DFT results

formula & space group & case & measured & theory & remark & result \\
\hline
BaO & F-43m & - & BaO (Fm-3m): refractive index 1.98 (at 589.3 nm, 293 K); BaO (rocksalt, Fm-3m): electronic permittivity 3.83 & LDA & - & mean clamped-ion dielectric constant 3.972; n$_{∞}$ (orientational average) 1.993; signed birefringence (n$_{ε}$ − n$_{ω}$) 0.000 \\
BiAlO3 & Pcca & - & - & HSE06 & - & calculated energy band gap 3.50 eV \\
monoclinic F6 Hf1 Sn1 & C2/m & - & - & r2SCAN shifted to the HSE06 gap & - & long-wavelength refractive index 1.53; high-frequency dielectric constant ε$_{∞}$ 2.33; index of refraction at 589 nm 1.55; zero-frequency electronic birefringence Δn(0) 0.001; 589 nm birefringence 0.001; Abbe value 35 \\
orthorhombic Ca1 Li1 S4 U1 & Imma & - & - & r2SCAN+rVV10 & - & occupation n_6d per U atom 2.6; occupation n_5f per U atom 2.8; uranium 5f band centre (filled states only, valence band top at zero) -0.85 eV; occupation n_3p per S atom 4.7; sulfur 3p band centre (filled states only, valence band top at zero) -1.80 eV \\
SrZrNi2As2 & P63/mmc & - & - & r2SCAN & - & interband ε$_{2}$ at 0.5 eV 15; interband ε$_{2}$ at 0.75 eV 20; interband ε$_{2}$ at 1 eV 19; interband ε$_{2}$ at 1.25 eV 18; interband ε$_{2}$ at 1.5 eV 13; interband ε$_{2}$ at 2 eV 12 \\
orthorhombic In2 Pt3 Si1 & Cmcm & - & - & r2SCAN & - & interband ε$_{2}$ at 3 eV 11; interband ε$_{2}$ at 5 eV 9.0 \\
orthorhombic As1 Ga1 In3 P1 Sb2 & Amm2 & - & - & HSE06 & - & mixing energy relative to In$_{3}$GaAs$_{2}$Sb$_{2}$ and In$_{3}$GaP$_{2}$Sb$_{2}$ in the Amm2 structure 12.96 meV per atom \\
monoclinic Mn3 O6 Sn1 & Pc & - & - & r2SCAN+U & - & Pugh's ductility index (B/G) 2.01; longitudinal sound velocity 6.57 km s⁻¹; sound velocity v$_{T}$ (shear mode) 3.59 km s⁻¹; average sound speed v$_{avg}$ 4.01 km s⁻¹; T$_{Debye}$ 538 K; minimal lattice thermal conductivity (k$_{min}$) 1.6 W/m·K \\
Pd5Pt5Cu2 & C2/m & - & - & r2SCAN & - & volume 14.6 Å^3/atom \\
monoclinic Mn1 Ni1 P4 & P2/m & - & - & r2SCAN & - & real part ε$_{1}$ of the complex permittivity for 633 nm light 13; imaginary part of the dielectric function at 633 nm 25 \\
rhombohedral Ga1 In1 O4 Zn1 & R3m & Bi on the In site & - & r2SCAN with HSE06 band edges & further charges may be stable & unpaired-spin count for q = +2 0.00; unpaired-spin count for q = +1 1; unpaired-spin count for q = 0 0.00 \\
orthorhombic ZnSiN$_{2}$ & - & C on the N site, site 4a at 0.11 0.15 0.41 & - & HSE06 & - & 300 K emission peak width (FWHM) for capture of a CBM electron by the 0 charge state 0.57 eV \\